DFT results

Q: What does r²SCAN+rVV10 give for Mg3Si2O5(OH)4 in P31m, no. 157 (at 300 K)?
A: The median speed of heat-carrying phonons along the lowest-κ direction is 3.7 km s⁻¹.

Task: estimate the mBEEF result for an yttrium-on-tantalum substitution (site 3 of 3) in 4H(a)-tantalum diselenide (6.25% Y) (remark: doubtful: the cells may differ in a second way, such as a distortion that only some of them made, so their differences needn't come from the stated change).
Answer: mean density of states in a window of roughly ±0.4 eV centred on EF 0.534 states/eV per atom

Q: What does r²SCAN+rVV10 with HSE06 band edges give for Co(0001) on a Si-ended La2SiO5(010) substrate?
A: The electron barrier height is 2.30 eV.

Q: What does HSE give for the (1 1 1) facet of barium magnesium cobalt fluoride BaMgCoF6 in C2/c, no. 15 (terminated by F over F and Mg, from the bulk band edges)?
A: The surface ionisation energy is 6.84 eV.

Task: estimate the r²SCAN+rVV10 result for LaH2Br in R-3m, no. 166.
Answer: in-plane electron effective mass m*ab 1.8 m₀ and electron effective mass along [001] 16 m₀

Task: estimate the r²SCAN+SOC result for hole carriers in LiLa2HO3 in Immm, no. 71.
Answer: absolute Seebeck coefficient S(T = 600 K) at doping level N = 1e+18 cm⁻³ 639 μV K⁻¹, absolute Seebeck coefficient S(T = 600 K) at doping level N = 1e+19 cm⁻³ 440 μV K⁻¹, absolute Seebeck coefficient S(T = 600 K) at doping level N = 1e+20 cm⁻³ 242 μV K⁻¹ and absolute Seebeck coefficient S(T = 600 K) at doping level N = 1e+21 cm⁻³ 62 μV K⁻¹

Task: estimate the HSE result for a lithium interstitial defect in tin monoxide in Pmn21, no. 31.
Answer: charge-state transition level (+/0) referenced to the VBM 2.04 eV and charge-state transition level (+/0) under the CBM 0.04 eV

Q: What does r²SCAN+rVV10 give for stannite Ag2CdSnS4 (at 300 K)?
A: The median free path ℓ of the phonons that carry heat is 2.9 nm, the median phonon group velocity (heat-carrying modes) is 1.2 km s⁻¹ and the median relaxation time of heat-carrying phonons is 2.1 ps.

Q: What does r²SCAN give for the Cu-Au compound CuAu4 in C2/m, no. 12?
A: The ΔEf is -0.01 eV/atom.

Task: estimate the r²SCAN+U result for the sodium uranium bromide Na2UBr6 in P-3m1, no. 164.
Answer: electron effective mass along [001] 33 m₀

Task: estimate the r²SCAN result for tetragonal double perovskite barium holmium tantalate.
Answer: Fröhlich polaron constant α of conduction electrons 2.74, stabilisation energy of the electron polaron 182 meV, polaron effective mass m*p (electron) 1.4 m₀ and mean longitudinal optical phonon energy 64 meV

Task: estimate the r²SCAN result for Zr(AsO4)F in C2/m, no. 12 (at 600 K).
Answer: median free path ℓ of the phonons that carry heat 7.6 nm, median phonon group velocity (heat-carrying modes) 3.2 km s⁻¹ and median relaxation time of heat-carrying phonons 2.2 ps

Task: estimate the r²SCAN+U result for Li6Mn5O10 in Cm.
Answer: electron effective mass m* 6.70 m₀

Q: What does r²SCAN give for interstitial Cl in amorphous Al2O3 (mean over sites) (remark: the same calculation in HSE06 failed its lab check; a learned potential made the glass)?
A: The charge-state transition level (+/0) referenced to the VBM is 0.85 eV, the charge-state transition level (0/−) referenced to the VBM is 0.49 eV and the charge-state transition level (+/−) referenced to the VBM is 0.67 eV.

Q: What does r²SCAN give for the vanadium ruthenium arsenide VRuAs in F-43m, no. 216 (remark: signs depend on the cell's orientation)?
A: The second-order non-linear optical coefficient d14 is 23.4 pm/V.

Q: What does r²SCAN with HSE06 band edges give for a native tellurium interstitial in magnesium orthotellurate in R3, no. 146 (in the growth that favours it most) (remark: further charges may be stable)?
A: The defect formation energy of the +4 charge state for EF at the valence band edge is -4.88 eV, the defect formation energy of the +3 charge state for EF at the valence band edge is -2.46 eV and the defect formation energy of the +2 charge state for EF at the valence band edge is 1.01 eV.